First-principles data

We ran HSE06 hybrid DFT on rock-salt neptunium nitride (remark: another spin order may be lower) and found that its magnetic moment per formula unit is 3.55 μB.

We ran PBE+U on Sr2IrCrO6 [P4/mmm] and found that its net moment is 0.00 μB/formula unit.